Computed values

| compound | symmetry | system | functional | remark | result |
|---|---|---|---|---|---|
| alpha-PbAlO(BO₃) | - | - | r2SCAN, Reuss's bound, as under hydrostatic pressure | - | bulk modulus 78 GPa |
| RbLi₂P | Pmmn, no. 59 | - | r2SCAN meta-GGA | - | quadrupole coupling size (Li) 0.326 MHz; highest NQR line (Li) 0.163 MHz; field gradient Vzz (P) 2.86 ×10²¹ V/m²; field gradient's asymmetry (P) 0.46 |
| Tb₂Ni₃Si₅ | Ibam, no. 72 | - | r2SCAN meta-GGA | - | interband ε2 (3 eV) 15; interband ε2 (5 eV) 11 |
| cubic NiAl (110)/hexagonal YSi₂ (11-20) junction | - | - | r2SCAN+rVV10 | - | work of separation 2.10 J/m²; shortest distance across 2.25 Å; contact potential 1.14 eV |
| K4BaSnSe2Te2 | Pm | - | PET-OMat-S+D3(BJ) (machine-learned potential) | - | formation energy -1.01 eV/atom |
| Zr₂CoIr₃Si₄ | P-4m2, no. 115 | - | HSE06 hybrid DFT | - | calculated band gap 0.00 eV |
| BaCaZn2Ge2 | P-3m1 | - | r2SCAN meta-GGA | - | mean Bader charge (Ba) 1.25 e; mean Bader charge (Ca) 1.41 e; mean Bader charge (Zn) -0.10 e; mean Bader charge (Ge) -1.23 e |
| FeGa₂Se₄ | P-42m, no. 111 | - | r2SCAN meta-GGA | - | hole mass (in the ab plane) 2.2 m_e; hole mass (along c) 3.0 m_e |
| ZrIrAs | P-62m, no. 189 | - | HSE06 hybrid DFT | - | calculated band gap 0.00 eV |
| Zr₅Ga₂Si | I4/mcm, no. 140 | - | r2SCAN meta-GGA | - | magnetisation 0.25 T; spin polarisation at Fermi level -35 % |
| Cd₃HgZn₆S₁₀ | Pm, no. 6 | - | HSE06 hybrid DFT | - | calculated band gap 2.18 eV |
| TlCaMoCl₆ | P-31c, no. 163 | - | r2SCAN + SOC | - | magnetic anisotropy constant -0.052 MJ/m³; magnetic anisotropy energy -0.086 meV per magnetic atom |
| α-dysprosium(10-11) | - | top layer Dy, then Dy | r2SCAN meta-GGA | - | tensile surface stress averaged over directions 0.5 N/m |
| AlIrO4 | Cmmm | - | r2SCAN meta-GGA | - | elastic constant (C11) 644 GPa; elastic constant (C12) 40.7 GPa; elastic constant (C13) 99.4 GPa; elastic constant (C22) 401 GPa; elastic constant (C23) 213 GPa; elastic constant (C33) 541 GPa |
| Cs2Rb(CO3)2 | C2/m | - | r2SCAN meta-GGA | - | net magnetic moment 0.09 μB/atom |
| Li2SrGeSe4 | I-42m | at 1.5 GPa | DFT (PBEsol) | - | onset of strong absorption (10 per μm) 2.741 eV; reflectance at 589 nm 25.36 %; refractive index at 589 nm 3.029; extinction coefficient at 589 nm 0.027; refractive index at 193 nm 1.976; extinction coefficient at 193 nm 2.042 |
| Hf2TiNi2Pd2As4 | Pm | - | r2SCAN meta-GGA | - | plasma frequency 1.06 eV; rms Fermi velocity 2.31 ×10⁵ m/s; resistivity times mean free path 112 ×10⁻¹⁶ Ω m²; lowest plasma frequency 0.83 eV; highest plasma frequency 1.17 eV; resistivity times mean free path along best axis 93.5 ×10⁻¹⁶ Ω m² |
| hexagonal nickel selenide | P6₃/mmc, no. 194 | - | r2SCAN shifted to the HSE06 gap | - | calculated onset above band gap 0.61 eV; onset of direct absorption at 10 per μm 1.84 eV; direct absorption at 589 nm 32 per μm; efficiency of an ideal solar cell 0.5 μm thick by direct absorption 16.0 % |
| Cu₂BeGeTe₄ | I-4, no. 82 | - | HSE06 + SOC | - | undoped conductivity over relaxation time (300 K) 6.6e-05 ×10¹⁸ per Ω m s; undoped conductivity over relaxation time (600 K) 0.028 ×10¹⁸ per Ω m s; undoped conductivity over relaxation time (900 K) 0.28 ×10¹⁸ per Ω m s |
| Mg₃Ir₄Ge₄ | Immm, no. 71 | - | r2SCAN meta-GGA | - | permittivity at 633 nm (ε1) 2.3; permittivity at 633 nm (ε2) 17 |
| YbSn₃ | Pm-3m, no. 221 | - | r2SCAN meta-GGA | - | interband ε2 (3 eV) 9.2; interband ε2 (5 eV) 6.3 |
| K₂PbUS₄ | P2/m, no. 10 | - | r2SCAN+rVV10 shifted to the HSE06 gap | - | calculated onset above band gap 0.25 eV; onset of direct absorption at 10 per μm 3.14 eV; direct absorption at 589 nm 0.00 per μm; efficiency of an ideal solar cell 0.5 μm thick by direct absorption 7.1 % |
| SnHg₂STe₂ | P3m1, no. 156 | - | PET-MAD-S 1.6 (machine-learned potential) | - | lowest optical phonon at the zone centre (negative if imaginary) 23.15 cm⁻¹ |
| LaPdGa₂ | R-3m, no. 166 | - | r2SCAN meta-GGA | - | states at the Fermi level per eV per atom of its element (La 5d) 0.60; states at the Fermi level per eV per atom of its element (La 4f) 0.082; states at the Fermi level per eV per atom of its element (Pd 4d) 0.21; states at the Fermi level per eV per atom of its element (Ga 4s) 0.029; states at the Fermi level per eV per atom of its element (Ga 4p) 0.41 |
| VRu₃ | Pmm2, no. 25 | - | r2SCAN meta-GGA | - | volume 13.4 Å³/atom |
| La₂Cu₂Zn₁₅ | R-3m, no. 166 | - | r2SCAN meta-GGA | - | states at the Fermi level 0.38 per eV per atom |
| TaRu₃ | I4/mmm, no. 139 | - | r2SCAN meta-GGA | - | field gradient Vzz (Ta) -0.91 ×10²¹ V/m²; field gradient's asymmetry (Ta) 0.00; quadrupole coupling size (Ta) 69.9 MHz; highest NQR line (Ta) 15.0 MHz |
| CrRhAs | P-62m, no. 189 | - | r2SCAN meta-GGA | - | unscreened plasma energy of free electrons 1.78 eV; lowest plasmon 21.61 eV; sunlight absorbed by an opaque piece 48 %; daylight through a 10 nm film 24 %; mean interband ε2 from 800 to 2500 nm 31 |
| Sc₂TeSe | P-6m2, no. 187 | uniaxial strain ∥ [0001]: +3% | HSEsol | - | density of states within about 0.2 eV of the Fermi level 0.553 states/eV per atom; mean Fermi velocity 3.558 10⁵ m/s |
| amorphous Pb45Nb27Zr20Bi8 oxide | - | - | r2SCAN+rVV10 | a learned potential made the glass; the cells have voids | density 6.62 g/cm³ |
| CaY₆Si₂S₁₄ | P3, no. 143 | - | r2SCAN meta-GGA | - | density 3.67 g/cm³; energy above competing phases 38 meV/atom; cohesive energy 5.32 eV/atom |
| Li₂CdSiO₄ | Pnma, no. 62 | - | r2SCAN meta-GGA | - | bulk over shear modulus 2.10; longitudinal sound speed 5.96 km/s; transverse sound speed 3.22 km/s; mean sound speed 3.59 km/s; Debye temperature 480 K; minimum lattice thermal conductivity 1.4 W/(m K) |